Simulation summary

Formula & Space group & Case & Theory & Remark & Result \\
\hline
LaNi$_{2}$P$_{2}$Sr & P$\bar{3}$m1 & - & r2SCAN & - & rigidity modulus 48.9 GPa; elastic modulus (E) 125 GPa; Poisson's ratio σ 0.28; theoretical density 5.76 g/cm3; bulk modulus (K) 95.3 GPa; universal anisotropy 0.11 \\
TaTe$_{4}$Zr & C2/m & - & r²SCAN+rVV10 & - & 4d orbital population per Zr atom (occupied states) 3.0; centre of gravity of the occupied Zr 4d states with respect to the Fermi energy -2.88 eV; 5d orbital population per Ta atom (occupied states) 3.9; centre of gravity of the occupied Ta 5d states with respect to the Fermi energy -2.94 eV; 5s orbital population per Te atom (occupied states) 1.8; centre of gravity of the occupied Te 5s states with respect to the Fermi energy -11.50 eV \\
CdZnTe2 & P-4m2 & Zn vacancy & r²SCAN+rVV10 with HSE06 band edges & - & N$_{unpaired}$ (q = 0) 0.00; N$_{unpaired}$ (q = -1) 1; N$_{unpaired}$ (q = -2) 0.00 \\
Ni$_{2}$Si$_{4}$TiV & I4/mmm & - & RPA@PBEsol & doubtful: it includes the strain energy of another functional's geometry & energy relative to the P4/mmm ordering with 33% unlike pairs -10.06 meV per atom \\
Hf$_{3}$Mn$_{4}$Ta & P4/mmm & - & r2SCAN & - & rigidity modulus 68.6 GPa; elastic modulus (E) 175 GPa; Poisson's ratio σ 0.28; theoretical density 11.9 g/cm3; bulk modulus (K) 129 GPa; universal anisotropy 0.38 \\
Co$_{4}$MgSe$_{3}$Te$_{2}$ & P1 & - & HSE06 & - & D(E) averaged from about 0.2 eV below to about 0.2 eV above E$_{F}$ 0.135 states/eV per atom; spin polarisation in the vicinity of the Fermi level 97.94 %; maximum atom-resolved spin moment 1.929 μ_B \\
cubic indium arsenide (100) deposited on tetragonal InGaAs$_{2}$(001) [zincblende (100)], fit 4 & - & - & r²SCAN+rVV10 & - & shortest interatomic distance across the interface 2.47 Å \\
calcium titanium silicate & C2/c & vacancy on the O sublattice, 4e Wyckoff site, (x, y, z) = (0, 0.07, 0.25) & DD-RSH-CAM & further charges may be stable & (+/2+) CTL above the VBM 4.51 eV \\
AuCd$_{3}$ & P6$_{3}$cm & - & r2SCAN & - & interband ε$_{2}$ at 0.5 eV 56; interband ε$_{2}$ at 0.75 eV 32; interband ε$_{2}$ at 1 eV 17; interband ε$_{2}$ at 1.25 eV 21; interband ε$_{2}$ at 1.5 eV 42; interband ε$_{2}$ at 2 eV 36 \\
cubic SiGe(110) deposited on cubic TiPtSn(110) & - & - & r²SCAN+rVV10 & - & interface separation energy 2.41 J/m^2; shortest interatomic distance across the interface 2.36 Å \\
Ni2Sc2O7 & Fd-3m & - & r2SCAN & - & computed band gap E$_{g}$ 1.0 eV \\
C12H13CdNO6S2 & P21 & - & r²SCAN+rVV10 & - & Bader partial charge averaged over N sites -1.34 e; Bader partial charge averaged over H sites 0.10 e; Bader partial charge averaged over Cd sites 1.36 e; Bader partial charge averaged over C sites 0.28 e; Bader partial charge averaged over O sites -1.31 e; Bader partial charge averaged over S sites 1.59 e \\
Ba6PtAg2 & P21/c & - & r2SCAN & - & Bader partial charge averaged over Ba sites 0.85 e; Bader partial charge averaged over Pt sites -1.89 e; Bader partial charge averaged over Ag sites -1.60 e \\
AlNiRhZn & F$\bar{4}$3m & - & r2SCAN & - & C$_{abs}$/V of a small sphere in water (400–700 nm) 21 μm²/μm³; C$_{abs}$/V of a small sphere in water (700–1350 nm) 7.1 μm²/μm³ \\
LaPt & Cmcm & - & r2SCAN & - & average linear thermal expansion coefficient at 300 K 11.8 ppm/°C; electronic part of the thermal expansion 0.1 ppm/°C; average Gruneisen parameter at 300 K 1.89; thermal pressure slope α$_{V}$·K$_{T}$ at 300 K 3.1 MPa/K; zero-point lattice expansion ΔV/V 0.22 % of volume \\
Co$_{4}$KO$_{12}$P$_{3}$ & Pnnm & - & r²SCAN+U & - & conduction-band density-of-states effective mass 21 m_e; effective density of states in the conduction band at 300 K 2.4e+21 per cm³; energy of the next same-spin conduction band above the lowest conduction band 0.00 eV; E$_{CBM}$(opposite spin) − E$_{CBM}$ 0.50 eV; effective hole mass 15 m_e; hole density-of-states effective mass 5.4 m_e \\
scheelite-type barium tungstate & - & under +3.6% shear between [110] and [001] & PET-OMat-S (machine-learned potential) & - & E$_{strain}$ 1.691 meV per atom; shearing stress 0.836 GPa \\
BiLiPd & F$\bar{4}$3m & - & RPA on RPBE's orbitals, for r²SCAN's lowest face & - & RPA surface energy 0.75 J/m^2 \\
FeLa$_{3}$O$_{6}$ & Cmc2$_{1}$ & - & r²SCAN+U & - & E$_{form}$ -3.3 eV per atom \\
Cs$_{3}$CuF$_{7}$ & P4/mbm & - & r2SCAN & - & ρλ figure of merit along the worst transport axis 880 ×10⁻¹⁶ Ω m²; degree of transport spin polarisation -97 % \\
magnesium thioaluminate & R$\bar{3}$m & at T = 300 K & r²SCAN+rVV10 & - & median v$_{g}$ of heat-carrying phonons along the direction of lowest κ 2.3 km/s; τ$_{median}$ of heat carriers along the axis of smallest κ 280 ps \\
GaIrMn & Pnma & - & r2SCAN & - & average Bader volume per Mn atom 10.7 Å³; average Bader volume per Ir atom 20.1 Å³; average Bader volume per Ga atom 11.6 Å³ \\
CaO$_{4}$Tm$_{2}$ & Pnma & - & r2SCAN & - & rigidity modulus 74 GPa; elastic modulus (E) 185 GPa \\
Cs$_{2}$La$_{2}$SSe$_{3}$ & P3m1 & biaxially strained by +0.75% in the (0001) plane & r2SCAN & - & static dielectric constant 12 \\